DFT results

6H-MoCr2Ba3O9 by r2SCAN+U, at 300 K with vibrations → volume at 300 K with vibrations by r2SCAN+U 13.29 Å³ per atom